Calculated properties

formula, symmetry, case, expt., functional, result
Pt9Zn2Sb, P4/mmm, interstitial H, -, r²SCAN, binding energy for single-H insertion -0.39 eV; relaxation volume Ω_rel of an interstitial hydrogen atom 3.6 Å^3; total magnetic moment of the cell with one extra H atom relative to the pristine cell 0.00 μ_B
chromium iridium telluride CrIrTe, Cmcm, "[010], [001] shear strain component = +2.4%", -, HSE06+D3(BJ), theoretical electronic band gap 0.00 eV
Eu2O11Te4, C2/c, -, -, r²SCAN, ⟨q_Bader⟩(Eu) 2.20 e; ⟨q_Bader⟩(Te) 2.35 e; ⟨q_Bader⟩(O) -1.25 e
gallium rhodium tantalum oxide GaRhTaO6, P4_2nm, -, -, r²SCAN, dNN(Ga–O) 1.95 angstrom; dNN(Ta–O) 1.95 angstrom; dNN(Rh–O) 1.97 angstrom
SnV3O9, Cc, -, -, r²SCAN+U and HSE06, maximum polar-mode LO frequency ωLO 1021 cm^-1
intermetallic CaMgAu, P-62m, -, -, r²SCAN, "optical dielectric constant (real part, 633 nm) -13; absorptive part ε2 of the complex permittivity for 633 nm light 12"
zinc titanium oxide Zn2Ti3O8, P4_332, oxygen interstitial, -, HSE, (0/-2) CTL above the VBM 3.04 eV; (0/-2) CTL below the CBM 1.37 eV
Zr5FeRh2, Pbam, -, -, r²SCAN, 4d-projected electron count per Zr site in the occupied bands 3.0; occupied Zr 4d band center relative to the Fermi level -2.12 eV; 3d-projected electron count per Fe site in the occupied bands 7.0; occupied Fe 3d band center relative to the Fermi level -1.96 eV; 4d-projected electron count per Rh site in the occupied bands 8.3; occupied Rh 4d band center relative to the Fermi level -2.89 eV
Rb2Pd(NO2)2Cl2, Cmce, -, -, r²SCAN, band gap pressure coefficient -163 meV/GPa; theoretical band-gap deformation potential dE_g/d ln V 2.50 eV; bulk modulus (K) 15.3 GPa
intermetallic Y5AgAl4, P4/mmm, -, -, r²SCAN, Y 4d partial density of states at the Fermi level per eV per Y atom 0.70; Ag 4d partial density of states at the Fermi level per eV per Ag atom 0.13; Al 3p partial density of states at the Fermi level per eV per Al atom 0.23
wurtzite AlN, P63mc, Ge on Al's site next to Zr on Al's site, -, r²SCAN, "lowest calculated energy vs. the NN pair (charge +2, separation 4.37 Å) -0.20 eV"
L12 Pt3In, Pm-3m, "(111) surface, 9.2 Å film", "bulk Pt3In (Cu3Au type, Pm-3m): band gap 0 eV (a metal, no gap)", r²SCAN, theoretical electronic band gap 0.00 eV